DFT results

r2SCAN gives VMo₃P₂ (space group Immm) an optical reflectivity R at 450 nm of 55 %, an optical reflectivity R at 550 nm of 57 %, an optical reflectivity R at 633 nm of 58 % and an optical reflectivity R at 650 nm of 59 %.
r2SCAN gives Mg₄PdPt₁₅ (space group P4/mmm) an optical reflectivity R at 450 nm of 63 %, an optical reflectivity R at 550 nm of 66 %, an optical reflectivity R at 633 nm of 70 % and an optical reflectivity R at 650 nm of 70 %.